Calculated properties

## Co6IrPtSi4 (Pm, monoclinic), +0.5% biaxial strain in the (001) plane
DFT (PBEsol) results
DOS within ~0.4 eV of E_F: 0.846 states/eV per atom
spin polarization around the Fermi energy: -14.01 %
highest spin magnetic moment among all atomic sites: 0.677 μB
E_strain: 0.590 meV/atom
mean in-plane normal stress in the tension-positive convention: 1.590 GPa